First-principles data

Si2Te [Pmmn] | r²SCAN | net spin moment: 0.00 μB/atom
ZrAg/Si (110) Schottky junction | r2SCAN with HSE06 band edges (remark: this method failed its lab check) | φ_Bn: 0.26 eV | φ_Bp: 0.85 eV
Ba2 Ge2 O1 Sc2 [I4/mmm, tetragonal] | r2SCAN+rVV10 | interband ε_2 at 3 eV: 9.9 | interband ε_2 at 5 eV: 6.7
Ca4Bi2O [I4/mmm], holes | HSE06+SOC | thermoelectric power (TEP) at 300 K with doping of 1e+18 per cubic centimetre: 377 μV/K | thermoelectric power (TEP) at 300 K with doping of 1e+19 per cubic centimetre: 192 μV/K | thermoelectric power (TEP) at 300 K with doping of 1e+20 per cubic centimetre: 61 μV/K